Computed values

| formula | symmetry | system | method | remark | result |
|---|---|---|---|---|---|
| strontium yttrium oxide | Cmcm, #63 | Sr-on-Y antisite defect | HSE06 | further charges may be stable | (0/1+) donor level above the valence band 0.17 eV; (0/1+) donor level below the conduction band 4.53 eV; (1-/0) acceptor level above the valence band 0.67 eV; (1-/0) acceptor level below the conduction band 4.03 eV |
| Ca2Na2F7 | P-4m2, #115 | - | HSE06 | - | theoretical VBM–CBM gap 1.79 eV |
| Ir2Ca3O6 | R-3c, #167 | - | MACE-MPA-0 (machine-learned potential) | - | lowest zone-center optical phonon frequency (negative if imaginary) 28.13 cm^-1 |
| Pt13B2 | P-1 | - | r2SCAN | - | EFG asymmetry (B) 0.82; magnitude of e²qQ/h at the B site 0.506 MHz; B NQR frequency ν_NQR (highest line) 0.280 MHz |